Computed values

crystal  functional  unit cell volume [Å³]  number of formula units Z  volume per atom [Å³]
hexagonal lanthanum oxysulfide  r²SCAN  99.01  1  19.80